Eu₃In₂O₅F₂ in I4/mmm, #139
functional: GGA-PBEsol
remark: another spin order may be lower
total spin moment: 20.72 μB/formula unit